Simulation summary

Compound	Space group	Functional	Remark	Result
Ca3Ge(SO4)2(OH)6·3H2O	P63/mmc	DFT-r2SCAN	-	Fröhlich polaron constant α of conduction electrons 2.71; e⁻ polaron binding energy 173 meV; electron effective mass including polaronic renormalisation 0.94 m_e; hole Fröhlich parameter α<sub>h</sub> 7.19; ⟨ħω_LO⟩ 62 meV
Al<sub>0.25</sub>Ga<sub>0.75</sub>As<sub>0.4375</sub>P<sub>0.5625</sub>/GaAs<sub>0.1875</sub>P<sub>0.8125</sub> heterojunction grown on Al<sub>0.8125</sub>Ga<sub>0.1875</sub>P(001)	-	HSE06 + SOC	-	conduction band offset of the second layer with respect to the first layer 0.131 eV; valence band offset of the first layer with respect to the second layer 0.046 eV; computed E<sub>g</sub>(first layer) 1.913 eV; computed E<sub>g</sub>(second layer) 2.090 eV
ZrPo	P6<sub>3</sub>/mmc	DFT-r2SCAN	-	avg. Bader vol. (Zr) 18.4 Å3; avg. Bader vol. (Po) 34.0 Å3
ZrGeTe<sub>4</sub>	Cmc2<sub>1</sub>	r2SCAN+rVV10	-	rms vibrational amplitude of Zr in the a direction at 298 K 0.083 Å; square root of the b-axis mean-square displacement of Zr at 298 K 0.100 Å; r.m.s. amplitude of thermal vibration of Zr along the c-axis at T = 298 K 0.089 Å; rms vibrational amplitude of Ge in the a direction at 298 K 0.098 Å; square root of the b-axis mean-square displacement of Ge at 298 K 0.113 Å; r.m.s. amplitude of thermal vibration of Ge along the c-axis at T = 298 K 0.098 Å
Al4(P2S6)3	C2	r2SCAN+rVV10 and r2SCAN	signs depend on the cell's orientation	piezoelectric coefficient d<sub>14</sub> -2.2 pC/N; piezoelectric coefficient d<sub>16</sub> -2.3 pC/N; piezoelectric coefficient d<sub>21</sub> -1.1 pC/N; piezoelectric coefficient d<sub>22</sub> 1.1 pC/N; piezoelectric coefficient d<sub>23</sub> 0.4 pC/N; piezoelectric coefficient d<sub>25</sub> 1.6 pC/N
Mo<sub>3</sub>Te<sub>2</sub>Se<sub>7</sub>Br<sub>10</sub>	P-1	r2SCAN+rVV10 shifted to the HSE06 gap	-	computed absorption edge offset above E<sub>g</sub> 0.09 eV; E<sub>onset</sub> (direct absorption, α = 10/μm) 3.08 eV; direct absorption coefficient at 589 nm 0.00 per μm; maximum theoretical PV efficiency for a 0.5-micrometer-thick absorber (direct absorption only) 12.3 %
Y<sub>4</sub>ScMg	P4/mmm	DFT-r2SCAN	-	interband contribution to ε<sub>2</sub> at 0.5 eV 41; interband contribution to ε<sub>2</sub> at 0.75 eV 30; interband contribution to ε<sub>2</sub> at 1 eV 32; interband contribution to ε<sub>2</sub> at 1.25 eV 24; interband contribution to ε<sub>2</sub> at 1.5 eV 17; interband contribution to ε<sub>2</sub> at 2 eV 16
monoclinic NaSnBr3 (sodium tin bromide)	P21	DFT-HSE06	-	computed bandgap 3.04 eV
Ba2IrPdAl4	Amm2	DFT-r2SCAN	-	(ρλ)_max (worst transport axis) 30.1 ×10⁻¹⁶ Ω m²
diindium tritelluride (In<sub>2</sub>Te<sub>3</sub>)	Cc	r2SCAN + SOC	The undoped crystal's own electrons and holes change the coefficient by 10 μV/K or more up to 10¹⁸ per cm³ at 900 K, and the second set's often at heavier doping and lower temperature too. Those values hang on the gap, and on giving electrons and holes the same relaxation time. r2SCAN usually makes a gap too narrow. HSE06 gives these bands a gap of 1.03 eV	600 K conductivity-to-relaxation-time ratio (undoped) 0.0018 ×10¹⁸ per Ω m s; 900 K conductivity-to-relaxation-time ratio (undoped) 0.039 ×10¹⁸ per Ω m s
ferric arsenate (FeAsO<sub>4</sub>)	P3<sub>1</sub>21	DFT-HSE06	-	computed minimum direct energy gap 4.45 eV
SrSnS2	P21/c	r2SCAN+rVV10 shifted to the HSE06 gap	-	refractive index at 589 nm in a direction 16° from the a axis 3.21; refractive index at 589 nm at 10° to the c axis 3.40; refractive index along the b axis at 589 nm 3.53
MnAl<sub>3</sub>	I4/mmm	r2SCAN+rVV10, with independent particles	-	film k at 365 nm 3.35; Re(ñ) of the film at 365 nm 2.75
C<sub>13</sub>H<sub>14</sub>N<sub>2</sub>O<sub>2</sub>	P-1	r2SCAN+rVV10	-	energy offset between the first and second valence bands 0.33 eV
green phase BaDy<sub>2</sub>CuO<sub>5</sub>	-	DFT-r2SCAN	-	average on-site force constant of Ba 96 N/m; average on-site force constant of Dy 249 N/m; average on-site force constant of Cu 209 N/m; average on-site force constant of O 151 N/m
GdUH<sub>2</sub>I<sub>4</sub>	P-6m2	r2SCAN+rVV10	-	zz component of the Gd electric-field-gradient tensor in its principal axis system 6.07 ×10²¹ V/m²; asymmetry parameter η of the Gd EFG tensor 0.01; abs(C<sub>Q</sub>) for Gd 186 MHz; highest Gd NQR frequency 93.1 MHz